First-principles data

SnIn₆Mg₂ in P-1 | DFT-r2SCAN | V/N: 25.2 Å³ per atom